formula; theory; remark; result
amorphous (HfO₂)₀.₈₄(SrO)₀.₁₆; r²SCAN with HSE06's shift; a learned potential made the glass; "calculated Eg (Tauc) 5.457 eV; refractive index at 633 nm 2.019"
amorphous Zr53Ta35Y12 oxide; r²SCAN with HSE06's shift; a learned potential made the glass; "calculated Eg (Tauc) 4.954 eV; refractive index at 633 nm 2.127"
amorphous Si₀.₅₄Ba₀.₃₈Y₀.₀₈O₀.₇₃N₀.₅₇; r²SCAN with HSE06's shift; a learned potential made the glass; "calculated Eg (Tauc) 3.813 eV; refractive index at 633 nm 1.899"
amorphous Si₆Se₉₄ (at.%); r²SCAN with HSE06's shift; "a learned potential made the glass; this method failed a lab check: Tauc gap, between like materials"; calculated Eg (Tauc) 1.509 eV
amorphous Si30Ge20Se31Te19; r²SCAN with HSE06's shift; "a learned potential made the glass; this method failed a lab check: Tauc gap, between like materials"; calculated Eg (Tauc) 1.244 eV
amorphous Si61Zr39 oxide; r²SCAN with HSE06's shift; a learned potential made the glass; "calculated Eg (Tauc) 5.766 eV; refractive index at 633 nm 1.728"
amorphous Al₂O₃–Y₂O₃ (64 mol% Al₂O₃, 36 mol% Y₂O₃); r²SCAN with HSE06's shift; a learned potential made the glass; "calculated Eg (Tauc) 5.731 eV; refractive index at 633 nm 1.793"
amorphous (Ta₂O₅)₀.₅₈₇(HfO₂)₀.₃₁₇(TiO₂)₀.₀₉₅; r²SCAN with HSE06's shift; a learned potential made the glass; "calculated Eg (Tauc) 4.720 eV; refractive index at 633 nm 2.087"
amorphous Ge₃₀Si₁₇Te₂₃S₃₀ (at.%); r²SCAN with HSE06's shift; "a learned potential made the glass; this method failed a lab check: Tauc gap, between like materials"; calculated Eg (Tauc) 0.941 eV
amorphous Si₀.₇₈Mg₀.₂₂O₀.₂₈N; r²SCAN with HSE06's shift; a learned potential made the glass; "calculated Eg (Tauc) 4.88 eV; refractive index at 633 nm 1.935"
amorphous P12Ge11As9Se68; r²SCAN with HSE06's shift; "a learned potential made the glass; this method failed a lab check: Tauc gap, between like materials"; calculated Eg (Tauc) 1.482 eV
amorphous Si₇As₃₁Sb₂₈Se₃₄ (at.%); r²SCAN with HSE06's shift; "a learned potential made the glass; this method failed a lab check: Tauc gap, between like materials"; calculated Eg (Tauc) 0.784 eV
amorphous Sb34Te66; r²SCAN with HSE06's shift; "a learned potential made the glass; this method failed a lab check: Tauc gap, between like materials"; calculated Eg (Tauc) 0.700 eV
amorphous Si₀.₅₅B₀.₄₅O₀.₆₃N₀.₇₇; r²SCAN with HSE06's shift; a learned potential made the glass; "calculated Eg (Tauc) 4.768 eV; refractive index at 633 nm 1.730"
amorphous Si₀.₆Ba₀.₄O₁.₁₆N₀.₂₉; r²SCAN with HSE06's shift; a learned potential made the glass; "calculated Eg (Tauc) 4.870 eV; refractive index at 633 nm 1.741"
amorphous As₄₀Te₄₅Se₁₅ (at.%); r²SCAN with HSE06's shift; "a learned potential made the glass; this method failed a lab check: Tauc gap, between like materials"; calculated Eg (Tauc) 0.838 eV
amorphous (TiO₂)₀.₄₃₈(HfO₂)₀.₃₇₉(Al₂O₃)₀.₁₈₃; r²SCAN with HSE06's shift; a learned potential made the glass; "calculated Eg (Tauc) 4.292 eV; refractive index at 633 nm 2.095"